Simulation summary

## Y2Fe3CoSi4 (space group P-4m2)
r2SCAN results
formation energy: -0.60 eV/atom

## ordered ScCd₀.₅Zn₀.₅(2 1 1) surface (space group Fm3̄m)
r2SCAN results
surface energy: 1.40 J/m2

## Cr₂GaN(112̄0) surface (space group R3m), film thickness 4.2 Å
PET-OMat-S (machine-learned potential) results
surface energy: 1.75 J/m2

## Mg2Ga4O2S5Cl2 (space group P-3m1)
r2SCAN+rVV10 results
volume: 18.6 Å³/atom

## CuGaCl₄ (space group P4̄2c)
r2SCAN results
electron mass (in the ab plane): 0.54 m_e
electron mass (along c): 0.51 m_e

## C₁₆H₃₂Co₃N₆O₁₆S₂ (space group P1̄)
r2SCAN+rVV10 results
electron density of states mass: 24 m_e
effective density of conduction states at 300 K: 2.9e+21 per cm³
distance to the next conduction band of its spin: 0.00 eV
hole density of states mass: 17 m_e
effective density of valence states at 300 K: 1.8e+21 per cm³
distance to the next valence band of its spin: 0.01 eV

## amorphous indium-oxygen (40 at.% In and 60 at.% O), calcium substitutional on indium (CaIn), site-averaged
HSE06 results
remark: this method missed its lab check; a learned potential made the glass; often inside a band
vertical level above valence band (charge 0 to -1): 2.39 eV
vertical level below conduction band (charge 0 to -1): -0.23 eV

## Ag₂Zn₃F₈ (space group C2/m)
r2SCAN results
electron Frohlich coupling: 3.52
electron polaron binding: 142 meV
electron polaron mass: 1.1 m_e
mean longitudinal polar phonon: 38 meV